Calculated properties

Crystal	Symmetry	Functional	Electron effective mass [m0]
C11H11F3N2O3S	P-1	r2SCAN+rVV10	12.00